Computed values

orthorhombic C₂H₃ClOS in Pnma was studied in r²SCAN+rVV10, where its hole mass (along b) equals 1.8 m_e and its hole mass (along a) equals 2.4 m_e.